## Zr$_6$PtAl$_2$ in P$\bar{6}$2m
LAK results
electronic DOS in a window of about ±0.2 eV centered on the Fermi energy: 0.921 states/eV per atom

## Cd$_2$PCl$_2$ in C2/m
MACE-MPA-0 (machine-learned potential) results
remark: doubtful: it relaxed to a cell whose proportions differ from the given one's by over 8%
ΔH$_f$: -0.77 eV atom⁻¹

## AlTeS$_3$ in P2$_1$/c
r2SCAN+rVV10 results
energy above hull (E$_{hull}$): 67 meV per atom
cohesive energy per atom: 3.66 eV atom⁻¹
ρ: 3.33 g/cm³
formation enthalpy with spin-orbit coupling: -0.559 eV atom⁻¹

## Hf$_2$ZrRh in P4/mmm
r²SCAN results
ratio of absorption cross-section to particle volume for a small sphere suspended in water at wavelengths of 400 to 700 nm: 17 μm²/μm³
ratio of absorption cross-section to particle volume for a small sphere suspended in water at wavelengths of 700 to 1350 nm: 4.7 μm²/μm³

## BaCaZnSb$_2$ in Cmc2$_1$, electrons as charge carriers
r2SCAN + spin-orbit coupling results
remark: The undoped crystal's own electrons and holes change the coefficient by 10 μV/K or more up to 10¹⁸ per cm³ at 300 K, up to 10¹⁹ at 600 K and up to 10¹⁹ at 900 K, and the second set's often at heavier doping and lower temperature too. Those values hang on the gap, and on giving electrons and holes the same relaxation time. r2SCAN usually makes a gap too narrow. HSE06 gives these bands a gap of 0.36 eV
thermoelectric power (TEP) at 300 K with doping of 1e+18 per cubic centimetre: -365 μV/K
thermoelectric power (TEP) at 300 K with doping of 1e+19 per cubic centimetre: -189 μV/K
thermoelectric power (TEP) at 300 K with doping of 1e+20 per cubic centimetre: -58 μV/K

## NbRhSn half-Heusler, holes in the valence band
HSE06 + spin-orbit coupling results
maximum S²σ/τ at 300 K: 55 ×10¹⁰ W/(m K² s)
maximum S²σ/τ at 600 K: 140 ×10¹⁰ W/(m K² s)
maximum S²σ/τ at 900 K: 180 ×10¹⁰ W/(m K² s)

## InGaTeO$_6$ in P4$_2$nm
r2SCAN+rVV10 results
ρ: 6.69 g/cm³
decomposition energy (negative if stable): 37 meV per atom
cohesive energy per atom: 4.47 eV atom⁻¹

## ordered BaMg$_2$Ga$_{1.5}$Al$_{0.5}$ in P$\bar{4}$m2
r²SCAN results
Drude plasma frequency: 4.31 eV
rms Fermi velocity ⟨v_F²⟩^(1/2): 5.79 ×10⁵ m/s
figure of merit ρ$_{0λ}$: 15.9 ×10⁻¹⁶ Ω m²
minimum plasma frequency: 3.71 eV
highest plasma frequency ω$_p$ in any direction: 4.59 eV
ρ$_{0λ}$ along the best axis: 14.1 ×10⁻¹⁶ Ω m²

## LaIn$_5$Al in P4/mmm
r²SCAN results
bare Drude plasma energy: 6.26 eV
minimum unscreened ħω_p over polarizations: 6.04 eV
lowest plasmon energy: 11.71 eV
quasi-static Q$_{LSPR}$ (−ε$_1$/ε$_2$) at 633 nm: 0.89
fraction of incident sunlight absorbed by an opaque specimen: 25 %
luminous transmittance of a 10 nm thick film: 23 %

## magnesium oxide in Fm$\bar{3}$m, substitutional In impurity at the Mg site
HSE results
remark: further charges may be stable
zero-phonon line (ZPL) for hole capture at q = 0: 5.85 eV
d$_{FC}$ (hole capture, initial charge state 0): 1.35 eV
average phonon energy ⟨ħω⟩ for hole trapping at a defect of charge 0: 77 meV
Huang–Rhys factor (lower bound) for hole capture in the 0 charge state: 17.6
crossing-point barrier for nonradiative multiphonon hole capture by the center in charge state 0: 3.77 eV
peak emission energy E$_{em}$ for hole capture at charge 0 (if radiative): 4.51 eV

## InAl$_6$Sb$_3$As$_4$ in C2/m
SOGGA results
atomic volume: 20.6 Å3/atom

## Pt$_8$Pd in I4/mmm
GFN1-xTB (tight binding) results
lowest ω$_{opt}$(Γ) (< 0 if imaginary): 74.26 cm-1

## NaMn$_2$Al$_5$O$_{12}$ in Pbam
r2SCAN+U results
energy above hull (E$_{hull}$): 0.0 meV per atom
ρ: 3.89 g/cm³

## Zr$_3$RhSi$_3$Ge$_2$ in P$\bar{6}$2m
GGA-PBEsol results
remark: doubtful
electronic DOS in a window of about ±0.2 eV centered on the Fermi energy: 0.502 states/eV per atom

## Li4MnO3 in P63/mmc
r2SCAN+U results
magnetization allowing for noncollinear spins: 0.00 T
m$_{net}$ per magnetic atom (spins free to rotate): 0.00 μ_B

## MnNi$_2$Pt in P4/mmm
r²SCAN results
manganese electric field gradient (V$_{zz}$): 1.42 ×10²¹ V/m²
asymmetry parameter of the electric field gradient at Mn: 0.00
absolute value of eQV_zz/h at the manganese nucleus: 11.4 MHz
position of the highest-frequency peak in the manganese NQR spectrum: 3.41 MHz
nickel electric field gradient (V$_{zz}$): -1.97 ×10²¹ V/m²
asymmetry parameter of the electric field gradient at Ni: 0.40

## Hf$_3$Fe$_8$Ga in R3m
r²SCAN results
calculated band gap: 0.00 eV

## CaNb2O(P4O13)(P2O7) in C2/m, (11-1) surface, ending in half a plane of O over Ca, from the bulk band edges
r²SCAN results
conduction band minimum below the vacuum level: 6.02 eV

## TaAu$_3$ in Pmmn, in the unit cell of ZrAu$_3$
r²SCAN results
electronic DOS in a window of about ±0.2 eV centered on the Fermi energy: 0.355 states/eV per atom
arithmetic mean of the Voigt and Reuss shear moduli: 46.40 GPa
VRH Young's modulus: 125.1 GPa
ν$_{VRH}$: 0.348
polycrystalline longitudinal sound velocity: 3.366 km s⁻¹
aggregate shear-wave velocity V$_S$: 1.626 km s⁻¹

## LiYS2 in P-3m1
WC results
atomic volume: 20.0 Å3/atom

## YScZn in Pnma
r2SCAN+rVV10 results
hyperbolic bandwidth: 0.00 eV
chroma in the L*a*b* color space: 1
lightness index L*: 76
a* (+ red, − green): 1
b* color value (+ yellow, − blue): 0.0
flat-surface absorptance averaged over the solar spectrum: 45 %

## BaRh$_2$SnP in I4mm
r²SCAN results
real dielectric function ε$_1$(633 nm): 3.7
imaginary permittivity ε″ at 633 nm: 16

## C$_9$H$_{11}$Cl$_3$N$_6$Pt in P2$_1$/m
r2SCAN+rVV10 results
electron occupation of the 1s subshell per hydrogen atom: 0.7
centroid of the occupied H 1s PDOS (E$_{VBM}$ = 0): -6.47 eV
electron occupation of the 3p subshell per chlorine atom: 5.4
centroid of the occupied Cl 3p PDOS (E$_{VBM}$ = 0): -1.71 eV

## MgVIr2 in P4/mmm
r²SCAN results
bulk resistivity times mean free path along the axis where the product is largest: 11.0 ×10⁻¹⁶ Ω m²
transport spin polarization: -1 %